[r²SCAN] TiVP (space group Pnma, No. 62): bulk elastic modulus = 197 GPa
[r2SCAN+rVV10 with HSE06 band edges] GeSb4S7 (space group P21/m), interstitial Sb, in the growth that favours it most (remark: further charges may be stable): defect formation energy ΔHD,q (q = +2, EF = EV) = 0.00 eV, defect formation energy ΔHD,q (q = +1, EF = EV) = 0.91 eV, defect formation energy ΔHD,q (q = 0, EF = EV) = 2.02 eV, defect formation energy ΔHD,q (q = -1, EF = EV) = 3.06 eV, defect formation energy ΔHD,q (q = -2, EF = EV) = 4.55 eV
[r²SCAN] Os3Ge4As3 (space group Im-3m, No. 229), (211) surface plane (remark: on (211), next to Os): r2SCAN energy of H2 fragments coadsorbed on neighboring sites = -1.02 eV
[r²SCAN] Zr2FeSi2 (space group Immm, No. 71): net magnetic moment μ = 0.0 μB/atom
[r2SCAN+rVV10 with HSE06 band edges] Pm-3m TbMg(110) on Fm-3m PbSe(110) (remark: this method failed a lab check: a barrier's change between two metals on one substrate; 4f levels left out): ΦBp = 0.453 eV
[r²SCAN] diamond (carbon), (Mg_{C} + Al_{C}) complex: (1+/0) level relative to the valence band maximum = 0.33 eV, (0/1−) level relative to the valence band maximum = 1.15 eV
[r2SCAN+rVV10] Sc6Sn2N (space group P-3m1): atomic volume = 20 Å³/atom
[r²SCAN] Ni4Pt4Ga (space group I4/mmm, No. 139): calculated band gap = 0.0 eV